First-principles data

With r2SCAN+rVV10, we obtain for C6H8BKN4 (space group Cmc21) a layer thickness between outermost nuclei of 7.99 Å, a layer spacing in the crystal of 8.42 Å and a shortest contact between layers of 2.65 Å.